{"compound": "TiAlSbO6", "space_group": "P42nm", "system": "temperature: 300", "method": "Boltzmann equation in PET-MAD, on a structure that the potential relaxed and DFT didn't", "share of the lattice thermal conductivity that is tunnelling between modes at 300 K by the Boltzmann equation in a learned potential [%]": 3.62, "share of the heat-carrying phonons' scattering that is by four-phonon collisions at 300 K by the Boltzmann equation in a learned potential [%]": 4.2, "free path beyond which half of the heat is carried at 300 K by the Boltzmann equation in a learned potential [nm]": 60.0, "lattice thermal conductivity along a at 300 K by the Boltzmann equation in a learned potential [W/(m K)]": 14.33, "lattice thermal conductivity along b at 300 K by the Boltzmann equation in a learned potential [W/(m K)]": 14.33, "lattice thermal conductivity along c at 300 K by the Boltzmann equation in a learned potential [W/(m K)]": 16.28}